Computed values

When p-type conduction in ScNbPt2Sn2 in Pmn2_1 is calculated with r2SCAN with spin–orbit coupling (remark: The undoped crystal's own electrons and holes change the coefficient by 10 μV/K or more up to 10¹⁸ per cm³ at 600 K and up to 10¹⁹ at 900 K, and the second set's often at heavier doping and lower temperature too. Those values, of which some even have their sign reversed, hang on the gap, and on giving electrons and holes the same relaxation time. HSE06 gives these bands a gap of 0.88 eV), the thermopower S with 1e+18 carriers/cm³ at 900 K is -11 μV K⁻¹, the thermopower S with 1e+19 carriers/cm³ at 900 K is 213 μV K⁻¹, the thermopower S with 1e+20 carriers/cm³ at 900 K is 266 μV K⁻¹ and the thermopower S with 1e+21 carriers/cm³ at 900 K is 107 μV K⁻¹.

When p-type conduction in Ag2Hf(PO4)2 in P-3 is calculated with r2SCAN with spin–orbit coupling (remark: The holes are so heavy that they may hop rather than move in bands, which the calculation assumes), the thermopower S with 1e+18 carriers/cm³ at 900 K is 868 μV K⁻¹, the thermopower S with 1e+19 carriers/cm³ at 900 K is 670 μV K⁻¹, the thermopower S with 1e+20 carriers/cm³ at 900 K is 471 μV K⁻¹ and the thermopower S with 1e+21 carriers/cm³ at 900 K is 271 μV K⁻¹.

We ran HSE06 with spin–orbit coupling on holes in Hg2P3Cl in C2/c and found that its thermopower S with 1e+18 carriers/cm³ at 900 K is 655 μV K⁻¹, its thermopower S with 1e+19 carriers/cm³ at 900 K is 457 μV K⁻¹, its thermopower S with 1e+20 carriers/cm³ at 900 K is 266 μV K⁻¹ and its thermopower S with 1e+21 carriers/cm³ at 900 K is 112 μV K⁻¹.

When electrons in Cu9SbAs2S12 in I-42m is calculated with HSE06 with spin–orbit coupling, the thermopower S with 1e+18 carriers/cm³ at 900 K is -64 μV K⁻¹, the thermopower S with 1e+19 carriers/cm³ at 900 K is -328 μV K⁻¹, the thermopower S with 1e+20 carriers/cm³ at 900 K is -231 μV K⁻¹ and the thermopower S with 1e+21 carriers/cm³ at 900 K is -92 μV K⁻¹.

We ran r2SCAN with spin–orbit coupling on conduction electrons in CaSn(PO4)2 in C2/m and found that its thermopower S with 1e+18 carriers/cm³ at 900 K is -601 μV K⁻¹, its thermopower S with 1e+19 carriers/cm³ at 900 K is -404 μV K⁻¹, its thermopower S with 1e+20 carriers/cm³ at 900 K is -216 μV K⁻¹ and its thermopower S with 1e+21 carriers/cm³ at 900 K is -89 μV K⁻¹.

We ran HSE06 with spin–orbit coupling on p-type conduction in LiSi2N3 in Cmc2_1 and found that its thermopower S with 1e+18 carriers/cm³ at 900 K is 803 μV K⁻¹, its thermopower S with 1e+19 carriers/cm³ at 900 K is 605 μV K⁻¹, its thermopower S with 1e+20 carriers/cm³ at 900 K is 407 μV K⁻¹ and its thermopower S with 1e+21 carriers/cm³ at 900 K is 211 μV K⁻¹.

We ran HSE06 hybrid DFT on p-type conduction in rock-salt holmium nitride and found that its thermopower S with 1e+18 carriers/cm³ at 900 K is 431 μV K⁻¹, its thermopower S with 1e+19 carriers/cm³ at 900 K is 462 μV K⁻¹, its thermopower S with 1e+20 carriers/cm³ at 900 K is 273 μV K⁻¹ and its thermopower S with 1e+21 carriers/cm³ at 900 K is 126 μV K⁻¹.

We ran HSE06 with spin–orbit coupling on p-type conduction in η-Ta2N3 in Pnma and found that its thermopower S with 1e+18 carriers/cm³ at 900 K is 16 μV K⁻¹, its thermopower S with 1e+19 carriers/cm³ at 900 K is 16 μV K⁻¹, its thermopower S with 1e+20 carriers/cm³ at 900 K is 16 μV K⁻¹ and its thermopower S with 1e+21 carriers/cm³ at 900 K is 13 μV K⁻¹.